Computed values

## C<sub>2</sub>H<sub>10</sub>F<sub>7</sub>N<sub>2</sub>Ta in No. 15
r²SCAN+rVV10 results
electron mass (along a): 40 m_e

## Ta<sub>2</sub>Ru<sub>6</sub>B in No. 225
r²SCAN results
volume: 13.7 Å³ per atom

## C<sub>6</sub>H<sub>4</sub>N<sub>10</sub>S<sub>2</sub>Zn in No. 15, hole carriers
HSE06+SOC results
remark: The holes are so heavy that they may hop rather than move in bands, which the calculation assumes
Seebeck coefficient at 300 K (doping 1e+18 per cm³): 737 μV/K
Seebeck coefficient at 300 K (doping 1e+19 per cm³): 539 μV/K
Seebeck coefficient at 300 K (doping 1e+20 per cm³): 341 μV/K
Seebeck coefficient at 300 K (doping 1e+21 per cm³): 151 μV/K

## MnPd<sub>8</sub>Te<sub>2</sub> in No. 12
r²SCAN results
remark: metallic, and in good metals electrons carry most of the heat
bulk over shear modulus: 3.52
longitudinal sound speed: 3.82 km/s
transverse sound speed: 1.73 km/s
mean sound speed: 1.96 km/s
Debye temperature: 227 K
minimum lattice thermal conductivity: 0.62 W/(m K)